Simulation summary

At the HSE06 hybrid DFT level, cubic Ba3ScO in Pm-3m, cubic shows a unit cell volume of 177.9 Å³ and a number of atoms in the cell of 5.

At the PBE+D3(BJ) level, monoclinic AlVTe4 in P2/m, monoclinic shows a volume of the conventional unit cell of 151.9 Å³ and a number of formula units Z of 1.

According to r2SCAN meta-GGA, cubic SnO (stannous oxide) in Fm-3m, cubic has a volume of the conventional unit cell (Z = 4) of 129.4 Å³.

According to GGA-PBEsol, NiFe in R-3m has a cell volume (hexagonal axes) of 64.63 Å³, a number of atoms in the cell of 6 and a volume per atom of 10.77 Å³.

At the r2SCAN meta-GGA level, monoclinic ZnGa4As4S in Cm, monoclinic shows a volume of the conventional unit cell of 443.4 Å³ and a number of atoms in the cell of 20.

At the DFT-LDA level, monoclinic C2BiO3 in C2/m, monoclinic shows a unit cell volume of 316.5 Å³ and a number of atoms in the cell of 24.

At the r2SCAN+D4 level, BaInBO3F2 in P63/m shows a volume of the unit cell (Z = 2) of 211.6 Å³.

According to GGA-PBEsol, orthorhombic LaGaSb2 in C2221, orthorhombic has a conventional cell volume (Z = 4) of 429.0 Å³.

According to GGA-PBE, YVO2Se2 in P-4m2 has a unit cell volume (Z = 1) of 122.7 Å³.

At the GGA-PBEsol level, hexagonal CsRbMg2Br3I3 in P-6m2, hexagonal shows a volume of the conventional unit cell (10 atoms) of 362.1 Å³ and a volume per atom of 36.21 Å³.

According to GGA-PBEsol, AlSiGe2C3N in Pm has a unit-cell volume (Z = 1) of 89.86 Å³ and a volume per atom of 11.23 Å³.

At the r2SCAN meta-GGA level, cubic CaZn3Sn4O12 in Im-3, cubic shows a unit cell volume (Z = 2) of 459.6 Å³.

According to PET-OMAD-S (machine-learned potential), K4ICl3 in Pm-3m has a unit cell volume (8 atoms) of 274.0 Å³.

At the GGA-PBE level, tetragonal Na2CaV4O12 in P4/nbm, tetragonal shows a volume of the unit cell of 559.7 Å³ and a number of atoms in the cell of 38.

According to r2SCAN meta-GGA, Cu16Ga15OsSe24S8 in P1 has a cell volume of 1338 Å³, a number of formula units Z of 1 and a volume per atom of 20.91 Å³.

According to HSEsol, orthorhombic barium hydride has a cell volume (12 atoms) of 213.1 Å³.

At the r2SCAN meta-GGA level, LaYAuGe in Amm2 shows a volume of the conventional unit cell of 208.0 Å³, a number of formula units Z of 2 and a volume per atom of 26.00 Å³.

According to MACE-MPA-0 (machine-learned potential), cubic Y6AlSnC2 in Fm-3m, cubic has a conventional cell volume of 929.1 Å³ and a number of formula units Z of 4.

According to HSE06 hybrid DFT, tetragonal ZrIn2Ga in I4/mmm, tetragonal has a volume of the unit cell of 164.8 Å³ and a number of atoms in the cell of 8.

According to r2SCAN meta-GGA, orthorhombic TaNi2Rh in Amm2, orthorhombic has a unit cell volume (Z = 4) of 206.2 Å³.

According to r2SCAN meta-GGA, tetragonal TlInPb2 in P4/mmm, tetragonal has a unit cell volume of 119.2 Å³, a number of formula units Z of 1 and a volume per atom of 29.81 Å³.

At the r2SCAN meta-GGA level, cubic Pb3Zr12O10 in Fm-3m, cubic shows a unit-cell volume (200 atoms) of 3120 Å³.

At the r2SCAN meta-GGA level, Sc2InAl3Cu3O12 in Cm shows a volume of the conventional unit cell (Z = 2) of 457.1 Å³.

At the r2SCAN+D3 level, tetragonal Co2B (dicobalt boride) in I4/mcm, tetragonal shows a volume of the unit cell (12 atoms) of 101.9 Å³.

At the GGA-PBEsol level, monoclinic In3Ga2As3PSb in Cm, monoclinic shows a cell volume V of 1064 Å³ and a number of formula units Z of 4.

At the BEEF-vdW level, tetragonal La2HfRh4Sn3 in P-4m2, tetragonal shows a volume of the conventional unit cell of 224.0 Å³, a number of formula units Z of 1 and a volume per atom of 22.40 Å³.

According to r2SCAN+rVV10, rhombohedral Cs4NiAs2 in R-3m, rhombohedral has a unit cell volume (hexagonal axes, 21 atoms) of 899.0 Å³.

According to r2SCAN meta-GGA, orthorhombic Ir6ZnGa4Al in Immm, orthorhombic has a cell volume V of 328.1 Å³ and a number of atoms in the cell of 24.

At the PET-MAD-S 1.6 (machine-learned potential) level, D03 Cu3Al shows a cell volume V of 192.7 Å³ and a number of atoms in the cell of 16.

According to GGA-PBEsol, Mo9Ge in P21/m has a conventional cell volume (20 atoms) of 303.6 Å³.

According to GGA-PBE, RuNiAl2 in P4mm has a unit cell volume (Z = 3) of 155.2 Å³.

At the PET-MAD-S 1.6 (machine-learned potential) level, rhombohedral Hf2Mo2CN3 in R-3m, rhombohedral shows a unit cell volume (hexagonal axes, Z = 3) of 268.3 Å³ and a volume per atom of 11.18 Å³.